Within r²SCAN, TiSnO4 [I41md, tetragonal] (remark: signs depend on the cell's orientation) is found to have an electrons' part of the Pockels coefficient (r51) of 0.07 pm/V, an electrons' part of the Pockels coefficient (r13) of 0.08 pm/V and an electrons' part of the Pockels coefficient (r33) of -0.41 pm/V.

Within r²SCAN, Sc2O3 [I4/m] (no spin) is found to have a formation energy of -3.63 eV/atom. As measured, Sc2O3 (cubic, Ia-3) has a formation enthalpy of -1909 kJ/mol.